DFT results

K2NaNi3H9 (R-3m) was studied in HSE06 hybrid DFT, where its calculated smallest direct gap equals 2.76 eV.

Zr4MoRu3 (P4/mmm) was studied in r2SCAN meta-GGA, where its calculated bandgap equals 0.00 eV.

ZnAl₂SiN₄ (I4̄, no. 82) was studied in r2SCAN meta-GGA, where its density ρ equals 4.10 g cm⁻³, its signed distance to the hull of all other phases (positive above) equals 37 meV per atom and its cohesion energy equals 5.32 eV per atom.

Na₂YRhO₄ (P2/m, no. 10) was studied in r2SCAN meta-GGA, where its m_e*[010] equals 0.97 m₀, its electron effective mass at 2° from the normal to the bc plane equals 1.1 m₀ and its effective electron mass at 2° to the c direction equals 1.5 m₀.

Within r2SCAN meta-GGA, Ba2HgO3 (R-3m) (remark: without LO-TO splitting) is found to have a highest Γ-point phonon frequency of 654 cm-1.

Within r²SCAN with spin–orbit coupling, Rb3La3HfS8 (R-3m) is found to have a spin splitting of the valence band of 0.00 meV, a valence-band spin-splitting coefficient α of 0.00 eV Å, a conduction-band spin splitting of 0.00 meV and a conduction-band spin-splitting coefficient α of 0.00 eV Å.

WInO₄ (Cmmm, no. 65) was studied in HSE06 hybrid DFT, where its calculated bandgap equals 0.00 eV.

Co₃PdSe₈ (C2/m, no. 12) was studied in r²SCAN+rVV10, where its NN Co–Se separation equals 2.36 Å and its NN Pd–Se separation equals 2.48 Å.